L12-ordered AgCu<sub>3</sub>, using the PdCu<sub>3</sub> cell parameters by mBEEF (remark: doubtful) → mean Fermi velocity 9.298 10⁵ m/s